crystal	space group	system	functional	result
low cristobalite (SiO2)	-	(001) face, 7.0 Å film	hybrid DFT (HSE06)	mean distance to the nearest neighbour 1.570 Å; distance between the film's outermost nuclei 6.216 Å; shortest distance between two atoms 1.508 Å
Cu2GaSi	P4/mmm	-	DFT (r2SCAN)	resistivity times mean free path, ρλ (along c) 9.182 10⁻¹⁶ Ω m²